Crystal, Symmetry, Method, Remark, Calculated band gap [eV], experiment
Ca2Zn3S5, No. 119, DFT-HSE06, -, 3.25, -
BaThBr6, No. 51, DFT-HSE06, -, 4.00, -
BaLaCuS3, No. 62, DFT-r2SCAN, -, 1.59, -
La2Y2LuP5, No. 12, TM, -, 0.00, -
chalcopyrite CuInSe2, I-42d, DFT-r2SCAN, doubtful: the gap is so narrow that the bands may be crossed or inverted, 0.03, "band gap = 1.02 eV (chalcopyrite, approximate)"
K5AgO2S, No. 123, r2SCAN+rVV10, -, 1.81, -
TaSi2C3, No. 119, DFT-HSE06, -, 0.00, -
Sc3HgGa2, P4/mmm, rVV10, -, 0.00, -